cubic boron antimonide (BSb) (space group F4̄3m, #216) / DFT (PBEsol) / B_0 106 GPa